Pr21Fe8C12Bi7 [#225] by r²SCAN => reflectance (λ = 450 nm) 44 %, reflectance (λ = 550 nm) 39 %, reflectance (λ = 633 nm) 40 %, reflectance (λ = 650 nm) 40 %